First-principles data

[r2SCAN] InTa(PO4)2 (C2/m) (remark: has imaginary modes; without LO-TO splitting): highest Γ-point phonon frequency = 1277 cm^-1
[r2SCAN+rVV10] stack of two PbO monolayers: work of separation = 0.342 J/m^2, shear-mode force constant per unit area = 43.1 GPa/nm, interlayer distance between facing atomic planes = 2.70 Å
[r2SCAN] Y3SnN (Pm-3m): electronic density of states at the Fermi level N(E_F) = 0.54 per eV per atom
[HSE06] Rb2ScInO4 (P-3m1): computed direct gap E_g^dir = 4.21 eV, computed band gap in the presence of spin-orbit coupling = 4.20 eV
[vdW-DF2] KAgH2F4 (I422): lowest optical-branch frequency at the BZ center (negative for an imaginary mode) = 61.97 cm^-1
[r2SCAN] Rh2CuB (Cmcm): CIELAB lightness L* = 80, colour parameter a* = -2, CIE b* = 2, C* = 2
[r2SCAN+rVV10] Sb4Te3 (R-3m): average vibrational frequency of the antimony atoms = 95 cm^-1, average vibrational frequency of the tellurium atoms = 89 cm^-1
[r2SCAN+rVV10] K2Ag2PaSe4 (C2/m): heat of formation = -1.18 eV/atom
[r2SCAN] KLi3PbO4 (P-1): B/G ratio = 1.85, longitudinal sound velocity = 4.83 km s⁻¹, transverse sound velocity = 2.71 km s⁻¹, average sound speed v_avg = 3.02 km s⁻¹, Debye temperature (Θ_D) = 389 K, κ_min = 1.1 W/m·K
[r2SCAN] Li2MnSnS4 (Pna21): root-mean-square displacement of Li along one axis at 298 K = 0.149 Å, root-mean-square displacement of Mn along one axis at 298 K = 0.123 Å, root-mean-square displacement of Sn along one axis at 298 K = 0.108 Å, root-mean-square displacement of S along one axis at 298 K = 0.119 Å
[LDA] LiH3NCl (P21): computed E_g = 4.71 eV
[r2SCAN] LiBa2Fe2N3 (C2/c), at 600 K: lattice thermal conductivity along the a axis within a single 100 nm grain = 1.6 W/m·K, lattice thermal conductivity κ_L of an individual 100 nm crystallite along the b axis = 1.3 W/m·K, intragrain lattice thermal conductivity along c for a grain size of 100 nm = 1.4 W/m·K
[r2SCAN] Sr2Rh4SnBi3 (P-4m2): unscreened plasma frequency = 3.91 eV, Fermi velocity v_F (rms) = 5.07 ×10⁵ m/s, ρλ = 16.9 ×10⁻¹⁶ Ω m², ω_p,min = 2.84 eV, maximum Drude plasma frequency = 4.35 eV, best-axis ρλ = 13.2 ×10⁻¹⁶ Ω m²
[r2SCAN + spin-orbit coupling] Cd(H2PO3)2·H2O (P-1): valence-band spin splitting = 0.00 meV, VB spin-splitting coefficient α = 0.00 eV Å, conduction band spin-splitting energy = 0.00 meV, SOC-induced spin-splitting parameter α (conduction band) = 0.00 eV Å
[PBEsol] UAsSb (P4/nmm), yttrium-for-uranium substitution, 1-in-8 replacement: length of lattice vector a = 4.088 Å, c-axis lattice parameter = 8.216 Å, doped-site bond distance d_avg, averaged over the 9 nearest neighbours = 3.070 Å, relative variation of the volume per atom = 0.452 %
[r2SCAN] Cu3Ag (C2/m): product of resistivity and electron mean free path along the least favourable axis = 9.73 ×10⁻¹⁶ Ω m²